G0W0+BSE run on Li7TaO6 (R3), +2.4% uniaxial strain along [0001], other dimensions held finished: binding energy of the lowest Q = 0 exciton = 1.929 eV, E_opt (first bright exciton) = 5.260 eV, refractive index n at 589 nm with electron-hole interaction = 1.902
HSE06+BSE run on Ca₂MoO₅ (C2), at 6 GPa finished: binding energy of the lowest Q = 0 exciton = 1.959 eV, E_opt (first bright exciton) = 3.237 eV, refractive index n at 589 nm with electron-hole interaction = 2.023
G0W0+BSE run on lanthanum orthoniobate (LaNbO₄) (Cmc2₁) (remark: doubtful) finished: binding energy of the lowest Q = 0 exciton = 0.516 eV, E_opt (first bright exciton) = 4.193 eV, refractive index n at 589 nm with electron-hole interaction = 2.340; vs observed: LaNbO4 (fergusonite, C2/c): refractive index 2.187 (single crystal, greatest principal value)
HSE06+BSE run on C4H6 (C2/m), -0.75% biaxial strain in the (001) plane finished: binding energy of the lowest Q = 0 exciton = 2.178 eV, E_opt (first bright exciton) = 4.310 eV, refractive index n at 589 nm with electron-hole interaction = 1.749
HSE06+BSE run on C₂HgN₂O₂ (Cmce) finished: binding energy of the lowest Q = 0 exciton = 1.726 eV, E_opt (first bright exciton) = 4.297 eV, refractive index n at 589 nm with electron-hole interaction = 1.910
HSE06+BSE run on CsRb2BiF6 (R3) finished: binding energy of the lowest Q = 0 exciton = 1.981 eV, E_opt (first bright exciton) = 4.257 eV, refractive index n at 589 nm with electron-hole interaction = 1.616
HSE06+BSE run on BaIn₂PbO₆ (R3̄) finished: binding energy of the lowest Q = 0 exciton = 0.523 eV, refractive index n at 589 nm with electron-hole interaction = 2.069
HSE06+BSE run on CaZnCdWO6 (R3) finished: binding energy of the lowest Q = 0 exciton = 0.997 eV, E_opt (first bright exciton) = 3.538 eV, absorption edge at α = 10 μm⁻¹ = 3.870 eV, reflectance at 589 nm = 14.38 %, index of refraction at 589 nm = 2.221
HSE06+BSE run on Mg₂YBiO₆ (R3) finished: binding energy of the lowest Q = 0 exciton = 1.000 eV, E_opt (first bright exciton) = 3.062 eV, refractive index n at 589 nm with electron-hole interaction = 2.143
HSE06+BSE run on calcium nitride chloride (Ca₂NCl) (R3̄m) finished: binding energy of the lowest Q = 0 exciton = 0.622 eV, E_opt (first bright exciton) = 2.954 eV, refractive index n at 589 nm with electron-hole interaction = 2.286
HSE06+BSE run on NOClF₄ (I4cm), at 2 GPa finished: binding energy of the lowest Q = 0 exciton = 1.295 eV, E_opt (first bright exciton) = 2.525 eV
HSE06+BSE run on BaBe₂ZnB₂O₆F₂ (P3̄) finished: binding energy of the lowest Q = 0 exciton = 1.469 eV, refractive index n at 589 nm with electron-hole interaction = 1.723